When AgAuSc (I4mm) is calculated with DFT (r2SCAN), the unit-cell volume (6 atoms) is 110.4 Å³ and the volume per atom is 18.39 Å³. When ZnCdSe<sub>2</sub> (P6<sub>3</sub>mc) is calculated with DFT (PBEsol), the unit-cell volume is 201.9 Å³ and the number of formula units Z is 2. We ran PBE0 on VTaO<sub>5</sub> (P-1) and found that its unit-cell volume is 155.9 Å³, its number of atoms in the cell is 14 and its volume per atom is 11.13 Å³. When CaSrF<sub>4</sub> (Cmmm) is calculated with DFT (r2SCAN), the unit-cell volume is 211.2 Å³, the number of formula units Z is 2 and the volume per atom is 17.60 Å³. When Ca3Pd2As4 (C2/m) is calculated with DFT (PBEsol), the unit-cell volume is 379.0 Å³ and the number of formula units Z is 2. We ran HSEsol on Ba<sub>3</sub>Li<sub>4</sub>As<sub>4</sub> (Immm) and found that its unit-cell volume is 515.5 Å³ and its number of atoms in the cell is 22. When Ta<sub>2</sub>InScO<sub>8</sub> (P2) is calculated with DFT (PBE), the unit-cell volume (Z = 1) is 147.0 Å³. We ran PET-MAD-S 1.6 (machine-learned potential) on LuTeF (R-3m) and found that its unit-cell volume (hexagonal axes) is 413.2 Å³ and its number of atoms in the cell is 18. When Y<sub>6</sub>Dy<sub>9</sub>H<sub>4</sub>O<sub>15</sub>F<sub>11</sub> (Cm) is calculated with DFT (r2SCAN), the unit-cell volume (Z = 2) is 1159 Å³. When rock-salt VC (Fm-3m) is calculated with SCAN, the unit-cell volume (Z = 4) is 71.18 Å³ and the volume per atom is 8.898 Å³. We ran MACE-MPA-0 (machine-learned potential) on AgRb<sub>2</sub>I<sub>3</sub> (P-3m1) and found that its unit-cell volume is 254.4 Å³, its number of formula units Z is 1 and its volume per atom is 42.40 Å³. When HfSnGe<sub>2</sub> (P3m1) is calculated with DFT (r2SCAN), the unit-cell volume is 342.5 Å³ and the number of atoms in the cell is 12. We ran DFT (r2SCAN) on Rh<sub>7</sub>Er<sub>4</sub>Sb<sub>6</sub> (Im-3m) and found that its unit-cell volume is 657.2 Å³ and its number of formula units Z is 2. When Ca2ZrSnO6 (Pmm2) is calculated with MACE-MPA-0 (machine-learned potential), the unit-cell volume (10 atoms) is 143.4 Å³. When MnCrV<sub>4</sub> (P4/mmm) is calculated with PET-OMat-S (machine-learned potential), the unit-cell volume (Z = 1) is 75.15 Å³. When Cs2TeI6 (Fm-3m) is calculated with DFT (PBEsol), the unit-cell volume is 1560 Å³, the number of formula units Z is 4 and the volume per atom is 43.34 Å³.